Simulation summary

Calculations on BaCa5Te6 (C2/m) with r2SCAN+rVV10 and r2SCAN yield a dimensionless Fröhlich hole–phonon coupling constant of 1.41, a polaron binding energy for holes of 35 meV, a polaron mass for holes of 0.66 m_0 and a ⟨ħω_LO⟩ of 25 meV.
With r2SCAN with spin–orbit coupling, we obtain for electrons in Ag2CdSnS4 (Pm) (remark: The undoped crystal's own electrons and holes change the coefficient by 10 μV/K or more up to 10¹⁹ per cm³ at 300 K, up to 10¹⁹ at 600 K and up to 10²⁰ at 900 K, and the second set's often at heavier doping and lower temperature too. Those values hang on the gap, and on giving electrons and holes the same relaxation time. r2SCAN can close a real gap. HSE06 gives these bands a gap of 0.41 eV) a (S²σ/τ)_max at T = 900 K subject to abs(S) ≥ 100 μV/K of 13 ×10¹⁰ W/(m K² s).
With the RPA on formation and cohesion (on r2SCAN's orbitals), we obtain for hexagonal FeSn (remark: from white Sn) a formation energy from exact exchange plus RPA correlation (EXX+RPA) of -0.05 eV per atom.
With r2SCAN with spin–orbit coupling, we obtain for holes in rhombohedral B4C (R-3m) a Seebeck coefficient (1e+18 cm⁻³ doping, 300 K) of 659 uV/K, a Seebeck coefficient (1e+19 cm⁻³ doping, 300 K) of 460 uV/K, a Seebeck coefficient (1e+20 cm⁻³ doping, 300 K) of 264 uV/K and a Seebeck coefficient (1e+21 cm⁻³ doping, 300 K) of 83 uV/K.
With r2SCAN+rVV10, we obtain for a neutral missing Te atom (v_Te) in AgZnInTe3 (silver zinc indium telluride) (No. 122) a ΔM_tot per vacancy of 0.00 μB.
With r2SCAN meta-GGA, we obtain for KVO3 (potassium vanadium oxide) (No. 57) a Pugh ratio (K/G) of 2.84, a longitudinal sound velocity vL of 4.03 km/s, a shear-wave speed cs of 1.97 km/s, a Debye-averaged speed of sound of 2.22 km/s, a Debye temperature of 264 K and a κph,min of 0.71 W m-1 K-1.
With r2SCAN+U, we obtain for K3CuCd2F9 (C2/m) a distance to the convex hull of 21 meV per atom and a mass density of 4.16 g/cm3.
With SevenNet-0+D3(BJ) (machine-learned potential), we obtain for CaReF6 (R-3) (remark: without LO-TO splitting) a maximum zone-center phonon frequency (no LO-TO splitting) of 623 cm⁻¹.
Calculations on the Sc-Ni-Au compound Sc3Ni2Au (No. 123) with r2SCAN meta-GGA yield a Sc–Ni nearest-neighbor distance of 2.74 Å and a Sc–Au nearest-neighbor distance of 2.92 Å.
With GGA-PBEsol, we obtain for Mg2CuAlSe4 (magnesium copper aluminum selenide) (No. 121) a hole effective mass (harmonic mean over directions) of 0.597 m_0, a Voigt–Reuss–Hill shear modulus of 19.60 GPa, an isotropic Young's modulus in the Voigt–Reuss–Hill (VRH) scheme of 52.85 GPa, an elastic stiffness c11 of 72.90 GPa and an elastic stiffness c12 of 50.15 GPa.
Calculations on interstitial Au (Au_i) diffusion in zinc-blende ZnS (No. 216) (singly positive) with HSE06 hybrid DFT yield a migration barrier for 3D diffusion of 0.66 eV.
With HSE06 hybrid DFT, we obtain for TiSi4C5 (No. 82) an atomic volume of 10.8 Å^3/atom.